DFT results

Q: What does r2SCAN+U give for La$_2$NiTiO$_6$ in P2$_1$/c (remark: without scattering by spins)?
A: The κ$_L$ along a at 300 K (BTE, r2SCAN+U) is 4.52 W/(m·K), the lattice thermal conductivity along the b axis at 300 K (BTE, r2SCAN+U) is 3.77 W/(m·K), the lattice thermal conductivity along the c axis at 300 K (BTE, r2SCAN+U) is 4.46 W/(m·K), the r2SCAN+U Boltzmann-transport lattice thermal conductivity κ$_l$ along the highest-κ direction at 300 K is 4.53 W/(m·K) and the average lattice thermal conductivity of the isotopically pure crystal at 300 K (BTE, r2SCAN+U) is 4.23 W/(m·K).

Q: What does r²SCAN give for FrRhF$_6$ in R$\bar{3}$?
A: The m$_e$* (DOS) is 44 m₀, the effective density of states in the conduction band at 300 K is 7.4e+21 per cm³, the separation between the lowest conduction band and the next one of the same spin is 0.00 eV, the DOS effective mass m*$_{DOS}$ (holes) is 32 m₀, the valence-band effective DOS at 300 K is 4.5e+21 per cm³ and the separation of the two highest valence bands in the VBM spin channel is 0.57 eV.